Calculated properties

crystal; symmetry; system; method; remark; result
NbP (001)/Si (111); -; -; r²SCAN+rVV10; -; closest atomic contact across the interface 2.54 Å
perovskite potassium magnesium hydride; -; at T = 300 K; DFT-r2SCAN; -; "size of cubic forces relative to harmonic forces in per cent for classical thermal motion 18; % of heat-carrying phonon scattering from 4ph processes 6; wave-like tunneling share of κ_L in percent 2"
MgO₂H₂ (0001)/B₆P (0001), fit 2; -; -; r²SCAN+rVV10; -; "work per unit area to separate the interface into two free surfaces 0.278 J/m^2; closest atomic contact across the interface 2.31 Å; interfacial dipole energy -0.649 eV"
In2Al3PAs4; I-4m2; Si substituting for As (site 1 of 2), 1 in 12; DFT-r2SCAN; -; "unit-cell edge length a 4.080 Å; lattice constant c 29.35 Å; ⟨d⟩ from the doped site to its 4 NNs 2.505 Å; relative change in mean atomic volume 0.053 %"
amorphous La2O3; -; Mo on La's site, mean over sites; DFT-HSE06; "this method failed its lab check; a learned potential made the glass"; "ε(0/−1) − E_v 3.85 eV; E_c − ε(0/−1) 0.92 eV; ε(+1/−1) − E_v 3.60 eV; E_c − ε(+1/−1) 1.17 eV"
Y₃Ge₅ (001)/BaZrO₃ (100); -; -; r²SCAN+rVV10; this method failed a lab check: work of separation; work per unit area to separate the interface into two free surfaces 1.24 J/m^2
amorphous Al₂O₃–Al₃Nb interface; -; -; DFT-r2SCAN; a learned potential made the glass; "separated-electrode WF 4.23 eV; W_sep (unrelaxed) 1.63 J/m^2"
amorphous Al₂O₃–crystalline Nb₃TiN₄ interface, with 7 O/nm² at the interface; -; -; DFT-r2SCAN; a learned potential made the glass; separated-electrode WF 6.279 eV